Simulation summary

Electrons in the conduction band of hexagonal KSnSb [No. 186] was studied in r2SCAN + spin-orbit coupling (remark: The undoped crystal's own electrons and holes change the coefficient by 10 μV/K or more up to 10¹⁸ per cm³ at 600 K and up to 10¹⁹ at 900 K, and the second set's often at heavier doping and lower temperature too. Those values hang on the gap, and on giving electrons and holes the same relaxation time. r2SCAN usually makes a gap too narrow. HSE06 gives these bands a gap of 0.64 eV), where its Seebeck coefficient at 900 K and a carrier concentration of 1e+18 cm⁻³ equals -193 uV/K, its Seebeck coefficient at 900 K and a carrier concentration of 1e+19 cm⁻³ equals -389 uV/K, its Seebeck coefficient at 900 K and a carrier concentration of 1e+20 cm⁻³ equals -258 uV/K and its Seebeck coefficient at 900 K and a carrier concentration of 1e+21 cm⁻³ equals -102 uV/K. Within r²SCAN, PaAgSbN [P4/nmm] is found to have a V_zz at the Ag nucleus of 0.91 ×10²¹ V/m², an Ag-site field-gradient asymmetry parameter of 0.00, a V_zz at the Sb nucleus of 12.2 ×10²¹ V/m², a Sb-site field-gradient asymmetry parameter of 0.00, an absolute value of eQV_zz/h at the antimony nucleus of 160 MHz and a highest ν_NQR(Sb) of 48.0 MHz.